Calculated properties

Ba1 Mn4 Se8 in R-3m, #166 / r2SCAN+rVV10 / magnetic moment 14.00 μB/formula unit